Calculated properties

crystal; space group; theory; net moment per formula unit [μB]
trigonal La4Te2I3; P-3m1; HSE06+D3; 0.00
cubic Be27TeS26; F-43m; r2SCAN; 0.00
NiPd; P4/nmm; PBEsol; 0.97
cubic Sr2CrTaO6; Fm-3m; HSE06; 0.00
monoclinic SrCoSc2S6; C2/m; r2SCAN; 0.00
Cu2BeAl; Fm-3m; r2SCAN; 0.00
CsNaHfCl6; F-43m; r2SCAN+rVV10; 0.00
triclinic Mg3FeInN4; P1; r2SCAN; 0.00